Formula & Space group & Method & Remark & Undoped electrical conductivity over relaxation time along the a axis at 600 K [×10¹⁸ per Ω m s] & Undoped electrical conductivity over relaxation time along the a axis at 900 K [×10¹⁸ per Ω m s] & Undoped conductivity σ along lattice vector c divided by scattering time τ at 600 K [×10¹⁸ per Ω m s] & Undoped conductivity σ along lattice vector c divided by scattering time τ at 900 K [×10¹⁸ per Ω m s] \\
\hline
ScSbSe$_3$ & R3m & r2SCAN+SOC & The undoped crystal's own electrons and holes change the coefficient by 10 μV/K or more up to 10¹⁸ per cm³ at 900 K, and the second set's often at heavier doping and lower temperature too. Those values hang on the gap, and on giving electrons and holes the same relaxation time. r2SCAN usually makes a gap too narrow. HSE06 gives these bands a gap of 0.98 eV & 0.0014 & 0.041 & 0.0013 & 0.033 \\